compound; space group; case; theory; remark; result
La4PtAg3; P4/mmm; -; r2SCAN; -; "shear modulus 16.0 GPa; elastic modulus (E) 44.2 GPa; Poisson's ratio (μ) 0.38; theoretical density 8.30 g cm⁻³; modulus of hydrostatic compression 61.5 GPa; AU 0.10"
O12STe3; P-1, No. 2; -; r²SCAN+D4; -; E_exf 11.6 meV/Å^2
AgK2ORb; P4/mmm, No. 123; -; r²SCAN+rVV10; -; "average QTAIM charge of Rb 0.73 e; average QTAIM charge of K 0.76 e; average QTAIM charge of Ag -0.77 e; average QTAIM charge of O -1.49 e"
CeLa3O6; R-3, No. 148; -; HSE06; -; largest sphere-integrated Ce moment magnitude 0.93 μ_B
As4Ga4HgS; R3m, No. 160; electrons as charge carriers; HSE06 with spin–orbit coupling; -; "Seebeck coefficient at 600 K and a carrier concentration of 1e+18 cm⁻³ -250 uV/K; Seebeck coefficient at 600 K and a carrier concentration of 1e+19 cm⁻³ -97 uV/K"
Cs4O4Ti; P-42_1c, No. 114; -; a learned potential, on a structure that the potential relaxed and DFT didn't; -; "V_MLIP (MLIP-relaxed geometry, not DFT-relaxed) 24.72 Å^3/atom; ΔEf with both energy and relaxation from an ML potential instead of DFT -2.193 eV atom⁻¹; energy relative to competing phases from a machine-learning potential, on a geometry optimized with the potential but not with DFT 47 meV per atom"
chalcopyrite AgAlS2; -; Mg_Al, in the growth that favours it most; r²SCAN with HSE06 band edges; -; "formation energy at the VBM for charge state 0 1.39 eV; formation energy at the VBM for charge state -1 1.69 eV"
Ba2BiLaO6; C2/m, No. 12; -; HSE12; -; cell volume per atom 16.8 Å^3/atom
HfI6V; P-31m, No. 162; -; v2-sregTM; not the ground state; conduction-band effective mass 0.77 m0
Y4SnSbSe2; P2/m; -; r²SCAN+rVV10; -; "elastic constant C44 56.1 GPa; elastic constant C55 57.4 GPa; elastic constant C66 46.9 GPa; elastic constant C15 -20.1 GPa; elastic constant C25 18.2 GPa; elastic constant C35 3.4 GPa"
Ca2Cu6Sr; P6/mmm, No. 191; -; r2SCAN; -; "L* 79; CIELAB a* 0.00; b* value 3; metric chroma C*ab 3"
B2MgO4; C2/c, No. 15; holes; r²SCAN with spin–orbit coupling; -; "Seebeck coefficient at 900 K and a carrier concentration of 1e+18 cm⁻³ 864 uV/K; Seebeck coefficient at 900 K and a carrier concentration of 1e+19 cm⁻³ 666 uV/K; Seebeck coefficient at 900 K and a carrier concentration of 1e+20 cm⁻³ 467 uV/K; Seebeck coefficient at 900 K and a carrier concentration of 1e+21 cm⁻³ 269 uV/K"
AlPt5Sn; P4/mmm, No. 123; -; optB88-vdW; -; average DOS within approximately ±0.2 eV of the Fermi level 0.477 states/eV per atom
O3Rb2Ti; Cmce, No. 64; -; r2SCAN; -; "electronic dielectric constant used for the polaron calculation 2.85; ε_static (polaron model input) 7.8; mean longitudinal optical phonon energy ħω_LO 38 meV"
C15 Al2U; -; -; MACE-MPA-0 (machine-learned potential); -; lowest Γ-point phonon frequency excluding acoustic modes (imaginary reported as negative) 53.97 cm-1
AuCd2InSe4; Cm, No. 8; -; r2SCAN; -; cell volume per atom 28.4 Å^3/atom